First-principles data

r²SCAN, harmonic predicts that C1 O5 Ti4 (space group C2) has a ratio of upper to lower edge energy of the lowest-energy phonon gap with the r2SCAN meta-GGA (taken as 1 if gapless) of 1.18, a ZPVE (r²SCAN) of 69.7 meV/atom, a vibrational contribution to the entropy at 298 K using the r²SCAN functional of 162 J/(mol K) and a harmonic ρc_v(298 K) from r2SCAN of 2.973 MJ/(m³·K).

DFT (r2SCAN) predicts that N4 Nb1 Ti3 (space group Pm-3m) has a Cv(50 K) of 15.2 J/(mol K), a Cv(100 K) of 58.4 J/(mol K), a Cv(200 K) of 118.4 J/(mol K), a Cv(298 K) of 152.0 J/(mol K), a Cv(600 K) of 184.8 J/(mol K) and a Cv(1000 K) of 194.4 J/(mol K).